Compound & Space group & Theory & ion-clamped dielectric constant & Refractive index & Optical birefringence & Optical reflectivity at photon energies below E$_g$ & Electronic contribution to the polarizability [Å³ per formula unit] \\
\hline
monoclinic AgPdO$_2$ & P2/m & HSE & 8.30 & 2.88 & 0.400 & 0.235 & 8.93 \\